Simulation summary

Q: What does PET-OMat-S+D3(BJ) (machine-learned potential) give for triclinic CdZnAsPS6 (space group P1, no. 1)?
A: The unit cell volume is 212.2 Å³, the number of atoms in the cell is 10 and the volume per atom is 21.22 Å³.

Task: estimate the PBEsol result for tetragonal Cr3Ti4 (space group I4/mmm, no. 139).
Answer: unit-cell volume 195.3 Å³ and number of formula units Z 2

Q: What does r²SCAN give for inverse Heusler Fe2CuAl?
A: The unit cell volume is 195.0 Å³ and the number of atoms in the cell is 16.

Task: estimate the r²SCAN result for berlinite (AlPO4) (space group P3121).
Answer: unit cell volume 232.7 Å³ and number of atoms in the cell 18

Task: estimate the r²SCAN result for Rh5PdIn6 (space group Cmmm).
Answer: volume of the conventional unit cell (Z = 2) 398.9 Å³

Task: estimate the PBEsol result for tetragonal PbCd2HgSe4 (space group I-42m, no. 121).
Answer: unit cell volume (16 atoms) 494.0 Å³

Q: What does r²SCAN+rVV10 give for monoclinic InGaSnO5 (space group P2/m, no. 10)?
A: The unit cell volume (32 atoms) is 406.7 Å³.

Q: What does AM05 give for GeCu2O4 (space group I-42m)?
A: The volume of the unit cell (Z = 2) is 164.6 Å³.

Task: estimate the PBEsol result for monoclinic ZnPb2SnSe2S2 (space group P2_1/m, no. 11).
Answer: unit cell volume (Z = 2) 411.9 Å³

Q: What does r²SCAN give for CoBC4N4 (space group P42/mcm)?
A: The volume of the conventional unit cell (20 atoms) is 270.4 Å³.

Q: What does PET-OMat-S (machine-learned potential) give for orthorhombic Pt2NiZn (space group Cmmm, no. 65)?
A: The unit cell volume is 111.2 Å³ and the number of atoms in the cell is 8.

Q: What does PET-OMAD-S+D3(BJ) (machine-learned potential) give for triclinic C20H10N2 (space group P-1, no. 2)?
A: The volume of the unit cell is 615.9 Å³ and the number of formula units Z is 2.

Task: estimate the r²SCAN+rVV10 result for triclinic CrUO5(SO4) (space group P-1, no. 2).
Answer: unit cell volume 351.1 Å³, number of atoms in the cell 24 and volume per atom 14.63 Å³

Task: estimate the r²SCAN result for tetragonal La2RhIrB2N2 (space group P-4m2, no. 115).
Answer: unit cell volume (8 atoms) 113.1 Å³

Task: estimate the r²SCAN+rVV10 result for rhombohedral BiCd2I7 (space group R-3, no. 148).
Answer: unit cell volume (hexagonal axes, 30 atoms) 1333 Å³

Task: estimate the r²SCAN+rVV10 result for monoclinic MoCrAsP3 (space group Cm, no. 8).
Answer: volume of the unit cell 170.3 Å³ and number of formula units Z 2

Task: estimate the PBEsol result for tetragonal Au4Bi3Sb (space group I4/mmm, no. 139).
Answer: volume of the unit cell (16 atoms) 388.2 Å³

Q: What does PBEsol give for tetragonal IrCuAl2 (space group P4mm, no. 99)?
A: The cell volume V (4 atoms) is 54.63 Å³ and the volume per atom is 13.66 Å³.

Q: What does r²SCAN give for orthorhombic Ti2Cr2CN3 (space group Cmm2, no. 35)?
A: The cell volume (Z = 2) is 149.2 Å³.

Q: What does PBEsol give for monoclinic Ti2Ta2Cr2C3 (space group C2/m, no. 12)?
A: The conventional cell volume is 212.1 Å³ and the number of atoms in the cell is 18.

Task: estimate the PBE result for Cr3Si-type Mo3Si.
Answer: unit cell volume 118.3 Å³ and number of formula units Z 2

Q: What does r²SCAN give for rhombohedral Y3Rh7Pd2 (space group R-3m, no. 166)?
A: The volume of the unit cell (hexagonal axes, Z = 3) is 621.7 Å³.

Task: estimate the PBEsol result for monoclinic TaNbMoP3 (space group Cm, no. 8).
Answer: volume of the conventional unit cell (12 atoms) 180.6 Å³

Task: estimate the r²SCAN result for hexagonal TbNi3Cu2 (space group P6/mmm, no. 191).
Answer: unit cell volume 81.78 Å³ and number of atoms in the cell 6